Computed values

crystal; functional; energy change from the start [eV]
Si: the Si(001) surface with 1 Cl, 1 P and 4 H added, structure f99172; PBEsol; -1.06
HfO2: the (−111) surface of monoclinic HfO2 with 2 F and 1 H added, structure 1f0af3; PBEsol; 0.06